DFT results

According to r2SCAN meta-GGA, hexagonal Sc<sub>3</sub>Ni<sub>2</sub>Ag<sub>3</sub> (P-62m) has an average Bader volume of Sc of 11.1 Å^3, an average Bader volume of Ni of 18.8 Å^3 and an average Bader volume of Ag of 22.6 Å^3.

At the r2SCAN meta-GGA level, monoclinic Ba<sub>2</sub>Co<sub>2</sub>P<sub>2</sub>N (C2/m) shows an average Bader volume of Ba of 24.9 Å^3, an average Bader volume of Co of 12.3 Å^3, an average Bader volume of P of 24.0 Å^3 and an average Bader volume of N of 13.4 Å^3.

According to r²SCAN+rVV10, tetragonal BaZnBiF (P4/nmm) has an average Bader volume of Ba of 25.6 Å^3, an average Bader volume of Zn of 18.1 Å^3, an average Bader volume of Bi of 39.5 Å^3 and an average Bader volume of F of 15.0 Å^3.

At the r2SCAN meta-GGA level, orthorhombic NaBa<sub>3</sub>Eu<sub>3</sub>Si<sub>6</sub>O<sub>20</sub> (Ama2) shows an average Bader volume of Na of 9.6 Å^3, an average Bader volume of Ba of 24.9 Å^3, an average Bader volume of Eu of 15.1 Å^3, an average Bader volume of Si of 2.8 Å^3 and an average Bader volume of O of 16.9 Å^3.

According to r2SCAN meta-GGA, tetragonal NbWMo<sub>2</sub> (P4/mmm) has an average Bader volume of Nb of 14.1 Å^3, an average Bader volume of W of 17.7 Å^3 and an average Bader volume of Mo of 16.5 Å^3.

At the r²SCAN+U level, Ba2Cu3O4Br2 (I4/mmm) shows an average Bader volume of Ba of 24.9 Å^3, an average Bader volume of Cu of 12.9 Å^3, an average Bader volume of O of 14.1 Å^3 and an average Bader volume of Br of 40.3 Å^3.

At the r2SCAN meta-GGA level, tetragonal WCo<sub>5</sub>Ga<sub>4</sub> (P4/mmm) shows an average Bader volume of W of 14.9 Å^3, an average Bader volume of Co of 11.9 Å^3 and an average Bader volume of Ga of 11.5 Å^3.

At the r2SCAN meta-GGA level, RuOF2 (P21/c) shows an average Bader volume of Ru of 11.2 Å^3, an average Bader volume of O of 13.3 Å^3 and an average Bader volume of F of 13.5 Å^3.

At the r2SCAN meta-GGA level, ScTa6Cl18 (R-3) shows an average Bader volume of Sc of 9.9 Å^3, an average Bader volume of Ta of 13.7 Å^3 and an average Bader volume of Cl of 27.4 Å^3.

At the r2SCAN meta-GGA level, tetragonal CuAu<sub>7</sub>Ga<sub>2</sub>Sb<sub>2</sub> (I4/mmm) shows an average Bader volume of Cu of 11.8 Å^3, an average Bader volume of Au of 21.6 Å^3, an average Bader volume of Ga of 17.7 Å^3 and an average Bader volume of Sb of 24.7 Å^3.

At the r²SCAN+rVV10 level, Y2GaBi (Cmcm) shows an average Bader volume of Y of 17.8 Å^3, an average Bader volume of Ga of 31.6 Å^3 and an average Bader volume of Bi of 43.2 Å^3.

At the r2SCAN meta-GGA level, tetragonal Ti<sub>5</sub>TaRh<sub>2</sub> (I4/mmm) shows an average Bader volume of Ti of 11.5 Å^3, an average Bader volume of Ta of 22.1 Å^3 and an average Bader volume of Rh of 23.2 Å^3.

According to r2SCAN meta-GGA, orthorhombic LaCoGe<sub>2</sub> (Cmmm) has an average Bader volume of La of 21.6 Å^3, an average Bader volume of Co of 13.9 Å^3 and an average Bader volume of Ge of 21.1 Å^3.

According to r2SCAN meta-GGA, tetragonal Y<sub>8</sub>AuGe<sub>5</sub> (I-4) has an average Bader volume of Y of 17.1 Å^3, an average Bader volume of Au of 36.1 Å^3 and an average Bader volume of Ge of 34.8 Å^3.

According to r2SCAN meta-GGA, tetragonal Rh<sub>2</sub>PdSb (I4/mmm) has an average Bader volume of Rh of 15.4 Å^3, an average Bader volume of Pd of 14.8 Å^3 and an average Bader volume of Sb of 16.1 Å^3.

According to r2SCAN meta-GGA, tetragonal Y<sub>3</sub>In<sub>4</sub>Ge (I4/mcm) has an average Bader volume of Y of 17.4 Å^3, an average Bader volume of In of 28.9 Å^3 and an average Bader volume of Ge of 31.4 Å^3.